Within r2SCAN, CaGaSn2 [P4/mmm] is found to have an unsigned quadrupole coupling constant (QCC) of Ga of 16.4 MHz, a Ga NQR frequency ν_NQR (highest line) of 8.20 MHz, a V_zz(Sn) of 11.9 ×10²¹ V/m² and an EFG asymmetry parameter η at the Sn site of 0.64.